Calculated properties

Q: What does r2SCAN+rVV10 and r2SCAN give for GaInTe3 in Cc, no. 9 (remark: signs depend on the cell's orientation)?
A: The piezoelectric stress coefficient (e11) is -0.19 C/m², the piezoelectric stress coefficient (e12) is 0.10 C/m², the piezoelectric stress coefficient (e13) is 0.01 C/m², the piezoelectric stress coefficient (e15) is -0.10 C/m², the piezoelectric stress coefficient (e24) is 0.06 C/m² and the piezoelectric stress coefficient (e26) is 0.08 C/m².